Computed values

Zn2Co (I4/mmm)
functional: PBEsol+DMFT at 600 K with a fixed double counting, paramagnetic
paramagnet's gap by DMFT: 0.0 eV
mass enhancement by DMFT: 1.78
electronic heat capacity coefficient γ by DMFT, per formula unit: 9.0 mJ/(mol K²)
largest instantaneous local moment along one axis by DMFT: 1.33 μB
paramagnet's largest lasting local moment along one axis by DMFT: 0.48 μB

Ti2C (Fd-3m)
functional: PBEsol+DMFT at 600 K with a fixed double counting, paramagnetic
paramagnet's gap by DMFT: 0.0 eV
mass enhancement by DMFT: 1.14
electronic heat capacity coefficient γ by DMFT, per formula unit: 3.2 mJ/(mol K²)
largest instantaneous local moment along one axis by DMFT: 1.57 μB
paramagnet's largest lasting local moment along one axis by DMFT: 0.07 μB

FeTi3N2 (P63/mmc), double counting: following, bands: pbesol, kelvin: 600
functional: PBEsol+DMFT at 600 K, paramagnetic
paramagnet's gap by DMFT: 0.0 eV

CoRu2 (P-3m1), double counting: fixed, bands: pbesol, kelvin: 600
functional: PBEsol+DMFT at 600 K with a fixed double counting, paramagnetic
paramagnet's gap by DMFT: 0.0 eV
mass enhancement by DMFT: 1.96
electronic heat capacity coefficient γ by DMFT, per formula unit: 24.4 mJ/(mol K²)
paramagnet's largest lasting local moment along one axis by DMFT: 0.89 μB
largest instantaneous local moment along one axis by DMFT: 1.67 μB

Pd13Co2Zr5 (P4/m), double counting: fixed, bands: pbesol, kelvin: 600
functional: PBEsol+DMFT at 600 K with a fixed double counting, paramagnetic
paramagnet's gap by DMFT: 0.0 eV
mass enhancement by DMFT: 1.46
electronic heat capacity coefficient γ by DMFT, per formula unit: 32.2 mJ/(mol K²)
paramagnet's largest lasting local moment along one axis by DMFT: 0.41 μB
largest instantaneous local moment along one axis by DMFT: 1.43 μB

Mo2CrSi2 (P4/mbm), double counting: fixed, bands: r2scan, kelvin: 600
functional: r2SCAN+DMFT at 600 K with a fixed double counting, paramagnetic
paramagnet's gap by DMFT: 0.0 eV
paramagnet's largest lasting local moment along one axis by DMFT: 2.44 μB
largest instantaneous local moment along one axis by DMFT: 3.00 μB

NbNiC (P4/nmm), double counting: fixed, bands: pbesol, kelvin: 600
functional: PBEsol+DMFT at 600 K with a fixed double counting, paramagnetic
paramagnet's gap by DMFT: 0.0 eV
mass enhancement by DMFT: 1.38
electronic heat capacity coefficient γ by DMFT, per formula unit: 6.4 mJ/(mol K²)
paramagnet's largest lasting local moment along one axis by DMFT: 0.14 μB
largest instantaneous local moment along one axis by DMFT: 1.66 μB

FeMoSi (Pnma), double counting: fixed, bands: r2scan, kelvin: 600
functional: r2SCAN+DMFT at 600 K with a fixed double counting, paramagnetic
paramagnet's gap by DMFT: 0.0 eV
mass enhancement by DMFT: 1.30
paramagnet's largest lasting local moment along one axis by DMFT: 0.20 μB
largest instantaneous local moment along one axis by DMFT: 1.73 μB

Fe7Mn (I4/mmm)
functional: PBEsol+DMFT at 600 K with a fixed double counting, paramagnetic
paramagnet's gap by DMFT: 0.0 eV
largest instantaneous local moment along one axis by DMFT: 3.37 μB
paramagnet's largest lasting local moment along one axis by DMFT: 3.06 μB

Zn3FeTi2 (P63/mmc), double counting: fixed, bands: r2scan, kelvin: 600
functional: r2SCAN+DMFT at 600 K with a fixed double counting, paramagnetic
paramagnet's gap by DMFT: 0.0 eV
mass enhancement by DMFT: 1.49
electronic heat capacity coefficient γ by DMFT, per formula unit: 35.4 mJ/(mol K²)
paramagnet's largest lasting local moment along one axis by DMFT: 0.69 μB
largest instantaneous local moment along one axis by DMFT: 1.88 μB

TiTe (Pnma), double counting: fixed, bands: r2scan, kelvin: 600
functional: r2SCAN+DMFT at 600 K with a fixed double counting, paramagnetic
paramagnet's gap by DMFT: 0.0 eV
paramagnet's largest lasting local moment along one axis by DMFT: 0.37 μB
largest instantaneous local moment along one axis by DMFT: 1.69 μB

bilayer Ruddlesden-Popper Mo2Sr3O7, u: 3.7, double counting: following, bands: r2scan, kelvin: 600
functional: r2SCAN+DMFT at 600 K with U = 3.7 eV, paramagnetic
paramagnet's gap by DMFT: 0.0 eV
paramagnet's largest lasting local moment along one axis by DMFT: 0.74 μB
largest instantaneous local moment along one axis by DMFT: 1.81 μB